Simulation summary

When Ca$_{2}$P$_{6}$Rh$_{6}$Sr in Immm, no. 71 is calculated with r2SCAN, the E$_{f}$ is -1.03 eV/atom.
We ran r2SCAN on Ag$_{5}$Au$_{5}$Mg$_{2}$ in C2/m, no. 12 and found that its E$_{f}$ is -0.22 eV/atom.
When In2NP in Cm is calculated with PBEsol, the E$_{f}$ is -0.02 eV/atom.
We ran HSE06 on In$_{2}$O$_{9}$Sc$_{4}$ in P$\bar{3}$c1, no. 165 and found that its E$_{f}$ is -2.98 eV/atom.
We ran OFR2 on W2B in Pbcn (remark: doubtful: it includes the strain energy of another functional's geometry) and found that its E$_{f}$ is -0.09 eV/atom. In experiments on W2B (I4/mcm), the formation enthalpy is -87 kJ/mol (single crystal).
When Hf$_{6}$PdSe$_{2}$ in P$\bar{6}$2m, no. 189 is calculated with r2SCAN, the E$_{f}$ is -0.64 eV/atom.
When Ni4Ag4Ge in I4/mmm is calculated with MACE-MPA-0 (machine-learned potential), the E$_{f}$ is 0.20 eV/atom.
We ran r2SCAN on CoFeTi$_{4}$ in P4/mmm, no. 123 and found that its E$_{f}$ is -0.17 eV/atom.
When Br$_{5}$K$_{2}$Mn in I4mm, no. 107 is calculated with r2SCAN+rVV10, the E$_{f}$ is -1.45 eV/atom.
We ran LAK on SrPt2GeAl in I-4m2 and found that its E$_{f}$ is -0.92 eV/atom.
When AuCu$_{2}$Y$_{6}$ in Immm, no. 71 is calculated with r2SCAN, the E$_{f}$ is -0.30 eV/atom.
We ran r2SCAN+rVV10 on RbLi2PuBr6 in R3 and found that its E$_{f}$ is -1.84 eV/atom.
When AlCu$_{4}$Si in C2/m, no. 12 is calculated with r2SCAN, the E$_{f}$ is -0.09 eV/atom.
When CaAcPTe in R3m is calculated with r2SCAN+rVV10, the E$_{f}$ is -1.79 eV/atom.
When Tl3Ce3FeSe8 in R-3m is calculated with r2SCAN+rVV10, the E$_{f}$ is -1.25 eV/atom.
When Al$_{2}$B$_{2}$GaN$_{5}$ in Cm, no. 8 is calculated with HSE06, the E$_{f}$ is -0.95 eV/atom.